Simulation summary

Ta2CN (P4/mmm, no. 123) by r²SCAN → E_hull 178 meV/atom, cohesive energy (E_coh) 7.92 eV per atom, density of states at the Fermi energy 0.36 per eV per atom, unrenormalised electronic heat capacity coefficient 3.44 mJ/(mol K²), crystal density 14.83 g cm⁻³, E_form (SOC) -0.835 eV per atom
Na2SrLaF8 (I-4m2, no. 119) by r²SCAN → E_hull 94 meV/atom, cohesive energy (E_coh) 4.71 eV per atom, density of states at the Fermi energy 0.73 per eV per atom, unrenormalised electronic heat capacity coefficient 20.8 mJ/(mol K²), crystal density 3.90 g cm⁻³
Mg3MnAu6 (P2_1/m, no. 11) by r²SCAN → E_hull 25 meV/atom, cohesive energy (E_coh) 3.35 eV per atom, density of states at the Fermi energy 0.32 per eV per atom, unrenormalised electronic heat capacity coefficient 7.6 mJ/(mol K²), crystal density 12.57 g cm⁻³, E_form (SOC) -0.465 eV per atom
Ba3Zn2Al4 (C2/m, no. 12) by r²SCAN → E_hull 40 meV/atom, cohesive energy (E_coh) 2.85 eV per atom, density of states at the Fermi energy 0.46 per eV per atom, unrenormalised electronic heat capacity coefficient 9.81 mJ/(mol K²), crystal density 4.12 g cm⁻³
Zr2MoAu (P4/mmm, no. 123) by r²SCAN → E_hull 3 meV/atom, cohesive energy (E_coh) 5.47 eV per atom, density of states at the Fermi energy 0.76 per eV per atom, unrenormalised electronic heat capacity coefficient 7.20 mJ/(mol K²), crystal density 10.28 g cm⁻³, E_form (SOC) -0.381 eV per atom
beta-lead tellurite (PbTeO3) by r²SCAN → vibrational entropy S_vib at T = 50 K 24.0 J/(mol K), vibrational entropy S_vib at T = 100 K 58.5 J/(mol K), vibrational entropy S_vib at T = 200 K 111.5 J/(mol K), vibrational entropy S_vib at T = 298 K 150.0 J/(mol K), vibrational entropy S_vib at T = 600 K 228.0 J/(mol K), vibrational entropy S_vib at T = 1000 K 289.5 J/(mol K)
hexagonal sodium phosphide (Na3P) (P6_3/mmc, no. 194) by GGA-PBEsol → lowest zone-centre optic mode frequency (negative when imaginary) 87.31 cm^-1, coefficient of linear expansion at room temperature averaged over the three principal axes 28.88 ×10⁻⁶ K⁻¹, basal-plane linear expansion coefficient α⊥ at room temperature 34.00 ×10⁻⁶ K⁻¹, linear thermal expansion coefficient parallel to the c axis at room temperature 18.64 ×10⁻⁶ K⁻¹, average Grüneisen parameter at room temperature 1.343, constant-pressure heat capacity at room temperature 98.08 J/(mol K)
YMgGa4 (P-6m2) by r²SCAN → E_hull 22 meV/atom, cohesive energy (E_coh) 3.30 eV per atom, density of states at the Fermi energy 0.26 per eV per atom, unrenormalised electronic heat capacity coefficient 3.72 mJ/(mol K²), crystal density 5.72 g cm⁻³
TaRhIrAl (Pmmm, no. 47) by PBEsol+DMFT → coefficient of the T-linear term in the electronic heat capacity 6.892 mJ/(mol K²)
HfMoS3Te (P3m1, no. 156) by PBEsol+DMFT → coefficient of the T-linear term in the electronic heat capacity 6.780 mJ/(mol K²)
rubidium hydrogen selenate (RbHSeO4) (P2_12_12_1, no. 19) by r²SCAN → vibrational entropy S_vib at T = 50 K 30.1 J/(mol K), vibrational entropy S_vib at T = 100 K 69.3 J/(mol K), vibrational entropy S_vib at T = 200 K 127.4 J/(mol K), vibrational entropy S_vib at T = 298 K 170.8 J/(mol K), vibrational entropy S_vib at T = 600 K 264.6 J/(mol K), vibrational entropy S_vib at T = 1000 K 343.7 J/(mol K)
Li6CdTl5 (Immm) by r²SCAN → E_hull 3 meV/atom, cohesive energy (E_coh) 2.00 eV per atom, density of states at the Fermi energy 0.31 per eV per atom, unrenormalised electronic heat capacity coefficient 8.8 mJ/(mol K²), crystal density 8.15 g cm⁻³, E_form (SOC) -0.282 eV per atom
GaSiS3 (P-31m, no. 162) by r2SCAN+rVV10, harmonic → r2SCAN ratio of the top to the bottom of the first phonon gap (1 if gapless) 1.15, r2SCAN zero-point vibrational energy 48.5 meV/atom, entropy of lattice vibrations at 298 K at the r2SCAN level 127.5 J/(mol K)
BaAg3Ga2 (Cmcm) by r²SCAN → E_hull 26 meV/atom, cohesive energy (E_coh) 2.99 eV per atom, density of states at the Fermi energy 0.46 per eV per atom, unrenormalised electronic heat capacity coefficient 6.54 mJ/(mol K²), crystal density 7.46 g cm⁻³
YMoO3 (Pnma) by r2SCAN+U, quasi-harmonic to first order, at constant pressure, with the electrons' part, if any → constant-pressure heat capacity Cp at room temperature calculated with r2SCAN+U 100.5 J/(mol K)
YTi4N6 (Cmcm, no. 63) by PBEsol+DMFT at 600 K with a fixed double counting → percentage of magnetic-ion-derived states at the poorer edge of the DMFT gap Eg, reported as 0 if Eg is zero or set by a wide band 0.00 %, electronic heat capacity coefficient by DMFT 4.77 mJ/(mol K²)
CaPt2Si (P6_222, no. 180) by r²SCAN → E_hull 12 meV/atom, cohesive energy (E_coh) 5.60 eV per atom, density of states at the Fermi energy 0.38 per eV per atom, unrenormalised electronic heat capacity coefficient 3.56 mJ/(mol K²), crystal density 9.86 g cm⁻³, E_form (SOC) -1.043 eV per atom
Ca3Ga2P4 (Pnnm, no. 58) by r²SCAN → CV,m at 50 K 43.2 J/(mol K), CV,m at 100 K 117.0 J/(mol K), CV,m at 200 K 183.6 J/(mol K), CV,m at 298 K 204.3 J/(mol K), CV,m at 600 K 219.6 J/(mol K), CV,m at 1000 K 222.3 J/(mol K)
Co2Ni5Ir (Immm) by r²SCAN → E_hull 92 meV/atom, cohesive energy (E_coh) 4.91 eV per atom, density of states at the Fermi energy 1.12 per eV per atom, unrenormalised electronic heat capacity coefficient 21.04 mJ/(mol K²), crystal density 11.19 g cm⁻³, E_form (SOC) 0.070 eV per atom
Ti3GeC2 (P6_3/mmc, no. 194) by r2SCAN with the coupling to phonons → Sommerfeld coefficient γ (r2SCAN, SOC-corrected where applicable) 5.75 mJ/(mol K²); vs observed: Sommerfeld coefficient 6.42 mJ/(mol K²) (MAX phase, low-temperature heat capacity)
MnRh5 (P4/mmm, no. 123) by r²SCAN → E_hull 32 meV/atom, cohesive energy (E_coh) 5.20 eV per atom, density of states at the Fermi energy 1.02 per eV per atom, unrenormalised electronic heat capacity coefficient 14.40 mJ/(mol K²), crystal density 11.53 g cm⁻³
TiB4 (Immm, no. 71) by PBEsol+DMFT → coefficient of the T-linear term in the electronic heat capacity 3.065 mJ/(mol K²)
VTiSiC3 (P3m1, no. 156), +3.6% shear, axes [11-20] and [1-100] by PBEsol+DMFT → coefficient of the T-linear term in the electronic heat capacity 7.578 mJ/(mol K²)
CaTaGe3 (P6_3/mmc, no. 194) by r²SCAN → E_hull 81 meV/atom, cohesive energy (E_coh) 4.72 eV per atom, density of states at the Fermi energy 0.23 per eV per atom, unrenormalised electronic heat capacity coefficient 2.70 mJ/(mol K²), crystal density 7.19 g cm⁻³, E_form (SOC) -0.390 eV per atom